HSE06 + SOC run on trigonal SrCa₂As₂ (P-3m1), CB electrons finished: Seebeck coefficient (1e+18 cm⁻³ doping, 300 K) = -546 μV K⁻¹, Seebeck coefficient (1e+19 cm⁻³ doping, 300 K) = -350 μV K⁻¹, Seebeck coefficient (1e+20 cm⁻³ doping, 300 K) = -166 μV K⁻¹, Seebeck coefficient (1e+21 cm⁻³ doping, 300 K) = -53 μV K⁻¹
r2SCAN+rVV10 run on rhombohedral Sb₁₆Te₃ (R-3m) finished: shear elastic modulus = 25.5 GPa, Young's modulus = 62.8 GPa, Poisson's ratio ν = 0.23, D_calc = 6.55 g cm⁻³, inverse volume compressibility = 35.7 GPa, universal anisotropy = 3.1
PBEsol run on Rh3AgGa2 (P2/m) (remark: doubtful: it relaxed to a cell whose proportions differ from the given one's by over 8%; without LO-TO splitting) finished: maximum zone-center phonon frequency (no LO-TO splitting) = 273 1/cm
r2SCAN+rVV10 run on monoclinic K₃Sr₂UTe₆ (C2/m) finished: me* = 4.50 mₑ
r²SCAN run on Mg6Zn5 (C2/m) finished: lightness (L*) = 92, CIELAB red-green coordinate a* = 0.00, CIELAB b* = 1, chroma in the CIE L*a*b* colour space = 1
r2SCAN+rVV10 run on YSnOSe2 (P4/nmm) finished: 450 nm reflectance = 28 %, 550 nm reflectance = 18 %, 633 nm reflectance = 15 %, 650 nm reflectance = 15 %
r²SCAN run on tetragonal Sr₂Pt₃CuAl₄ (P-4m2) finished: ħω_p = 4.66 eV, √⟨v_F²⟩ = 5.87 ×10⁵ m/s, figure of merit ρ0λ = 13.7 ×10⁻¹⁶ Ω m², lowest Drude plasma frequency = 3.47 eV, maximum plasma energy ħω_p = 5.16 eV, ρλ product along the best axis = 10.9 ×10⁻¹⁶ Ω m²
SevenNet-l3i5+D3(BJ) (machine-learned potential) run on orthorhombic IrBiS (Pca2₁) finished: volume per atom = 19.3 Å³/atom
r2SCAN+rVV10 run on Pm-3n Nb₃Ge(110) on Fm-3m Cu(100), fit 3 finished: work of interfacial separation = 3.82 J m⁻², shortest film–substrate distance = 2.57 Å, junction contact potential = -0.891 eV
r²SCAN run on Rb2CaPbF6 (Fm-3m) finished: E above hull = 37 meV atom⁻¹, atomization energy per atom = 4.34 eV/atom, D_calc = 4.47 g cm⁻³, energy of formation including the spin-orbit interaction = -3.139 eV/atom
r2SCAN+rVV10 run on OsO4 (I-42m) finished: E above hull = 6 meV atom⁻¹, atomization energy per atom = 5.01 eV/atom, D_calc = 5.61 g cm⁻³, energy of formation including the spin-orbit interaction = -1.013 eV/atom; vs expt.: OsO4 (C2/c): density 4.91 g/cm³ (295 K), formation enthalpy -94.1 kcal/mol (298 K)
r²SCAN run on cubic ZrPdAuGa (F-43m) finished: Ga 4s orbital occupancy per atom = 1.2, EF-referenced center of mass of the occupied Ga 4s partial DOS = -7.00 eV, Ga 4p orbital occupancy per atom = 2.5, EF-referenced center of mass of the occupied Ga 4p partial DOS = -3.37 eV
r²SCAN run on orthorhombic Sc₂TiO₅(110) (Cmc2₁) finished: surface electron affinity (semilocal DFT) = 2.98 eV, surface IE (semilocal DFT) = 6.70 eV
r2SCAN + SOC run on monoclinic HfZrTiNi₂Pd₂As₄ (Pm), p-type carriers (remark: The undoped crystal's own electrons and holes change the coefficient by 10 μV/K or more up to 10²⁰ per cm³ at 300 K, up to 10²¹ at 600 K and up to 10²¹ at 900 K, and the second set's often at heavier doping and lower temperature too. Those values, of which some even have their sign reversed, hang on the overlap, and on giving electrons and holes the same relaxation time. r2SCAN can close a real gap. HSE06 gives these bands no gap) finished: Seebeck coefficient (1e+18 cm⁻³ doping, 900 K) = -5 μV K⁻¹, Seebeck coefficient (1e+19 cm⁻³ doping, 900 K) = -5 μV K⁻¹, Seebeck coefficient (1e+20 cm⁻³ doping, 900 K) = 0 μV K⁻¹, Seebeck coefficient (1e+21 cm⁻³ doping, 900 K) = 32 μV K⁻¹
r²SCAN run on orthorhombic Sr₃ZrTi₂O₉ (Cmmm), at 6 GPa finished: volume per atom = 12.4 Å³/atom
r²SCAN run on NZP-type RbTi₂(PO₄)₃ finished: B/G ratio = 2.05, longitudinal acoustic velocity = 8.02 km s⁻¹, sound velocity vT (shear mode) = 4.37 km s⁻¹, average sound speed v_avg = 4.87 km s⁻¹, Debye temperature = 614 K, amorphous limit of the lattice thermal conductivity = 1.7 W/m-K